Task: estimate the DFT (PBEsol) result for the Nb-Ni compound NbNi3 (P63/mmc, no. 194).
Answer: cell volume (8 atoms) 95.16 Å³